First-principles data

Formula & Symmetry & System & Functional & Remark & Mean electronic relative permittivity & Long-wavelength refractive index (mean over directions) \\
\hline
NaRhSe2 & P-3m1 & - & PBEsol & doubtful & 15.13 & 3.889 \\
FrK$_{4}$Br$_{5}$ & Immm & uniaxially strained by +3.6% along [010] & HLE16 & - & 2.064 & 1.437 \\
CsBrF$_{2}$ & Pnnm & under 4 GPa pressure & r2SCAN+D4 & - & 2.718 & 1.649 \\
Al$_{4}$NP$_{2}$As & Pmm2 & under uniaxial strain of +1% in the [001] direction, other dimensions fixed & r2SCAN & doubtful & 7.675 & 2.770 \\